| Crystal | Space group | Theory | Result |
|---|---|---|---|
| Pt$_6$TaTi | P4/mmm | r2SCAN meta-GGA | avg. Bader vol. (Ti) 9.1 Å³; avg. Bader vol. (Ta) 11.7 Å³; avg. Bader vol. (Pt) 17.1 Å³ |
| CaMgAgZn2 | Imm2 | r2SCAN meta-GGA | avg. Bader vol. (Ca) 15.1 Å³; avg. Bader vol. (Mg) 7.6 Å³; avg. Bader vol. (Ag) 31.4 Å³; avg. Bader vol. (Zn) 24.9 Å³ |
| TlAsF6 | R-3 | r2SCAN meta-GGA | avg. Bader vol. (Tl) 28.9 Å³; avg. Bader vol. (As) 5.0 Å³; avg. Bader vol. (F) 14.5 Å³ |
| LiNa$_2$I$_3$ | Immm | r²SCAN+rVV10 | avg. Bader vol. (Na) 9.9 Å³; avg. Bader vol. (Li) 4.5 Å³; avg. Bader vol. (I) 53.3 Å³ |